PBE predicts that BaWO4 (#141) has a volume of the unit cell (24 atoms) of 474.5 Å³.
SevenNet-l3i5 (machine-learned potential) gives ScAgCuSn (#216) a volume of the unit cell of 295.7 Å³, a number of formula units Z of 4 and a volume per atom of 18.48 Å³.
r2SCAN+D3(BJ) gives MoReS4 (#12) a volume of the unit cell (Z = 4) of 442.7 Å³ and a volume per atom of 18.45 Å³.
MACE-MPA-0 (machine-learned potential) gives RuNi4Al5 (#83) a volume of the unit cell (Z = 1) of 123.9 Å³.